First-principles data

According to r2SCAN, AmI<sub>3</sub>O<sub>9</sub> (P2<sub>1</sub>/c, monoclinic) has a volume of the conventional unit cell of 799.8 Å³ and a number of formula units Z of 4. According to HISS, W<sub>8</sub>Hg (I4/mmm, tetragonal) has a unit-cell volume (18 atoms) of 291.1 Å³. At the r2SCAN level, Ba<sub>2</sub>Sr<sub>4</sub>Y<sub>3</sub>W<sub>6</sub>N<sub>18</sub> (I4/mmm, tetragonal) shows a unit-cell volume (66 atoms) of 955.0 Å³ and a volume per atom of 14.47 Å³. At the PBE level, BaCu (P6<sub>3</sub>/mmc, hexagonal) shows a volume of the conventional unit cell of 291.3 Å³, a number of formula units Z of 4 and a volume per atom of 36.41 Å³. According to GFN1-xTB (tight binding), Ag (Fm-3m) has a conventional cell volume of 75.68 Å³ and a number of atoms in the cell of 4. At the LDA level, GaAlNP (R3m, rhombohedral) shows a cell volume (hexagonal axes, Z = 3) of 182.6 Å³. At the r2SCAN level, Ca<sub>2</sub>Ni<sub>7</sub> (R-3m, rhombohedral) shows a cell volume V (hexagonal axes, Z = 6) of 751.7 Å³ and a volume per atom of 13.92 Å³. At the r2SCAN level, Sr2FeIrO6 (P-1) shows a unit cell volume (10 atoms) of 121.5 Å³. According to optB86b-vdW, Li<sub>2</sub>ZnSnSe<sub>4</sub> (Pc, monoclinic) has a unit-cell volume of 397.8 Å³, a number of formula units Z of 2 and a volume per atom of 24.86 Å³. According to BEEF-vdW, Pd<sub>2</sub>CuSn<sub>4</sub> (R-3m, rhombohedral) has a conventional cell volume (hexagonal axes, 21 atoms) of 466.5 Å³ and a volume per atom of 22.21 Å³. According to r2SCAN+D3(BJ), Cs<sub>2</sub>ClBr (P4/mmm, tetragonal) has a volume of the conventional unit cell of 147.9 Å³ and a number of formula units Z of 1. At the PBEsol level, rock-salt niobium(III) nitride shows a unit-cell volume (Z = 4) of 83.94 Å³. According to PET-MAD-S 1.6 (machine-learned potential), ordered In<sub>0.75</sub>Al<sub>0.25</sub>N (R3m, rhombohedral) has a unit-cell volume (hexagonal axes, 24 atoms) of 342.0 Å³. According to PBEsol, Pd8Cd3Ga (P1) has a unit cell volume of 185.7 Å³ and a number of formula units Z of 1. According to LDA, ZnSnN2 (P21/c) has a cell volume V of 219.2 Å³, a number of formula units Z of 4 and a volume per atom of 13.70 Å³. According to r2SCAN+D3(BJ), Zr2Pt3Al (R-3m) has a unit cell volume (hexagonal axes) of 302.9 Å³, a number of formula units Z of 3 and a volume per atom of 16.83 Å³.